Calculations on BaPdAl (No. 57) with r2SCAN, from the optical spectrum yield a conduction-electron plasma energy of 2.82 eV.

Calculations on NaB2P2 (P-3m1) with r2SCAN, from the optical spectrum yield a conduction-electron plasma energy of 3.16 eV.

With r2SCAN, from the optical spectrum, we obtain for Mg3AuGa5 (No. 189) a conduction-electron plasma energy of 6.44 eV.

Calculations on RaInSn4 (No. 191) with r2SCAN+rVV10, from the optical spectrum yield a conduction-electron plasma energy of 6.42 eV.

Calculations on Zr2PtZn (No. 225) with r2SCAN, from the optical spectrum yield a conduction-electron plasma energy of 4.75 eV.

With r2SCAN, from the optical spectrum, we obtain for CaPtAl (No. 62) a conduction-electron plasma energy of 4.18 eV.

With r2SCAN, from the optical spectrum, we obtain for Nb2BTe2 (No. 164) (wavelength: 633, thickness: 10) a conduction-electron plasma energy of 2.92 eV.

With r2SCAN, from the optical spectrum, we obtain for KBi (No. 51) (wavelength: 1550, thickness: 10) a conduction-electron plasma energy of 2.90 eV.

With r2SCAN, from the optical spectrum, we obtain for indium monobismuthide (InBi) (No. 129) a conduction-electron plasma energy of 4.08 eV.

Calculations on LuMg2Ni (Cmcm) with r2SCAN, from the optical spectrum yield a conduction-electron plasma energy of 4.62 eV.

Calculations on Pd9Hg2Pb (No. 107) with r2SCAN, from the optical spectrum yield a conduction-electron plasma energy of 3.54 eV.

With r2SCAN, from the optical spectrum, we obtain for Pd2Sb2S5 (No. 164) a conduction-electron plasma energy of 1.83 eV.